{"compound": "K2AlF5·H2O", "space_group": "Cmcm, orthorhombic", "method": "r²SCAN", "energy above the convex hull [meV per atom]": 0.0, "atomization energy per atom [eV per atom]": 4.42, "density [g/cm^3]": 2.68}